amorphous Ta0.34Zr0.3Y0.2Sc0.16O1.99 | r2SCAN+rVV10 (remark: a learned potential made the glass) | specific mass: 6.22 g cm⁻³
Mg3WRh4 (space group I4/mmm), (100) surface, 10.9 Å film | hybrid DFT (HSE06) | computed bandgap energy: 0.00 eV
Al2Te5 (space group I4/m), holes | r2SCAN+SOC (remark: The undoped crystal's own electrons and holes change the coefficient by 10 μV/K or more up to 10¹⁸ per cm³ at 900 K, and the second set's often at heavier doping and lower temperature too. Those values hang on the gap, and on giving electrons and holes the same relaxation time. r2SCAN usually makes a gap too narrow. HSE06 gives these bands a gap of 1.58 eV) | Seebeck coefficient S at room temperature and doping concentration 1e+18 cm⁻³: 646 μV K⁻¹ | Seebeck coefficient S at room temperature and doping concentration 1e+19 cm⁻³: 448 μV K⁻¹ | Seebeck coefficient S at room temperature and doping concentration 1e+20 cm⁻³: 255 μV K⁻¹ | Seebeck coefficient S at room temperature and doping concentration 1e+21 cm⁻³: 83 μV K⁻¹
ordered Hf0.5Ti0.5Ag (space group P4mm) | DFT (r2SCAN) | plasma energy: 3.48 eV | root mean square (RMS) electron velocity on the Fermi surface: 3.76 ×10⁵ m/s | ρλ: 16.4 ×10⁻¹⁶ Ω m² | lowest free-carrier plasma energy: 3.01 eV | max. plasma freq.: 3.69 eV | ρ × λ (best axis): 14.6 ×10⁻¹⁶ Ω m²
Lu4Hf3O12 (space group P-1) | DFT (r2SCAN) | hole effective mass along a direction 23° from [11−1]: 9.1 m_e | hole effective mass along a direction 17° from [101]: 14 m_e | effective hole mass along a direction 20 degrees from the crystallographic b axis: 16 m_e
BaAl2SiS6 (space group P1) | DFT (r2SCAN) | largest longitudinal piezoelectric stress constant: 0.58 C/m2 | effective d33 along the optimum direction: 14.1 pC/N | maximum shear piezoelectric coefficient d: 24.3 pC/N | absolute value of the hydrostatic piezoelectric modulus dh: 6.5 pC/N | effective g33 along the optimum direction: 135 mV m/N | largest electromechanical coupling k_t²: 4.0 %
Y3Tl (space group Pm-3m) | hybrid DFT (HSE06) | V/N: 29.1 Å³/atom
HgGa6GeAs8 (space group F-43m) | DFT (r2SCAN) | V/N: 23.6 Å³/atom
LaCoSb2 (space group I4/mmm) | DFT (r2SCAN) | Sb 5s orbital occupancy per atom: 1.6 | centroid of the occupied Sb 5s PDOS (EF = 0): -9.56 eV | Sb 5p orbital occupancy per atom: 3.5 | centroid of the occupied Sb 5p PDOS (EF = 0): -2.99 eV
Hf5Bi4 (space group I4/m) | r2SCAN+rVV10 | max. atomic moment: 0.43 μ_B | saturation magnetic polarisation Js: 0.10 T | abs((N_↑ − N_↓)/(N_↑ + N_↓)) at EF: 16 %
Zn3S2Se (space group P31m) | DFT-PBEsol | enthalpy of formation: -0.77 eV/atom
CsBaAcCl6 (space group P-31c) | r2SCAN+rVV10 | Ba quadrupolar coupling constant CQ (absolute value): 30.2 MHz | highest Ba NQR frequency: 15.1 MHz | EFG Vzz (Ac): 10.9 ×10²¹ V/m² | Ac quadrupolar asymmetry parameter ηQ: 0.00 | EFG Vzz (Cl): -1.77 ×10²¹ V/m² | Cl quadrupolar asymmetry parameter ηQ: 0.94
half-Heusler LiInGe (space group F-43m) | DFT (r2SCAN) | shear modulus μ: 41.5 GPa | modulus of elasticity in tension: 97.7 GPa | Poisson's ratio: 0.18 | volumetric mass density: 5.12 g cm⁻³ | hydrostatic bulk modulus: 50.4 GPa | universal elastic anisotropy (AU): 0.07
AuInTe2 (space group I-42m), (001) surface | r2SCAN+rVV10 | specific surface energy: 0.20 J/m^2
Ra4CoRe2O12 (space group R-3m) | r2SCAN+U | saturation magnetic polarisation Js: 0.13 T
Ta3Ni2Si (space group Fd-3m), (100) surface, terminated by 2 Si, with 2 Ni beneath | DFT (r2SCAN) | E_vac − EF: 4.96 eV
Sc2NiRu5B2 (space group P4/mbm) | DFT (r2SCAN) | absorptive part of the interband relative permittivity at 3 eV: 17 | absorptive part of the interband relative permittivity at 5 eV: 10
Ca2RhTaO6 (space group P21/c) | DFT (r2SCAN) | elastic stiffness constant C44: 85.4 GPa | elastic stiffness constant C55: 68.2 GPa | elastic stiffness constant C66: 131 GPa | elastic stiffness constant C15: -4.0 GPa | elastic stiffness constant C25: -9.9 GPa | elastic stiffness constant C35: 25.3 GPa
Ca3RhPd2 (space group Cmmm) | DFT (r2SCAN) | hyperbolic spectral bandwidth Δ(ħω): 0.00 eV | average interband dielectric loss factor ε″ over the 800–2500 nm band: 38
ordered Mg0.25Zn0.75S (space group Amm2) | DFT (LDA) (remark: doubtful: it includes the strain energy of another functional's geometry) | enthalpy of formation: -1.02 eV/atom
KCON5 (space group P21/c) | r2SCAN shifted to the HSE06 gap | principal index of refraction at λ = 589 nm with vibration direction 42° from c: 1.53 | index of refraction along b at a wavelength of 589 nm: 2.25 | real part of the refractive index at 589 nm with the electric field 47° off the a axis: 3.41
orthorhombic GeS (space group Pnma), +1.6% uniaxial strain along [001] | r2SCAN+rVV10 | softest optical mode frequency at q = 0 (negative if unstable): 42.30 1/cm
Zr6NiAl2 (space group P-62m), (11-20) surface, terminated by 2 Zr, with NiAl2 beneath | DFT (r2SCAN) | E_vac − EF: 3.49 eV
C54H58Sn2 (space group P-1) | HSE06+D3(BJ) | computed bandgap energy: 1.08 eV